DFT results

Nb10Cr3Si (P6_3/mmc, No. 194) by DFT-PBE => cell volume V 481.3 Å³, number of formula units Z 2, volume per atom 17.19 Å³
Ti3MoNi4 (R-3m, No. 166) by MACE-MPA-0 (machine-learned potential) => unit cell volume (hexagonal axes, 24 atoms) 323.2 Å³
Ga2NAs (P3m1, No. 156) by SCAN => volume of the unit cell 66.64 Å³, number of atoms in the cell 4
BaPb2Sc4O9 (R-3m, No. 166) by mBEEF => cell volume V (hexagonal axes) 692.9 Å³, number of atoms in the cell 48